DFT results

With PBEsol, we obtain for Ga4As2PSb (I-4, no. 82) a unit cell volume of 373.2 Å³ and a number of formula units Z of 2.

With SCAN0, we obtain for H4NF (P-43m) a conventional cell volume of 33.58 Å³ and a number of atoms in the cell of 6.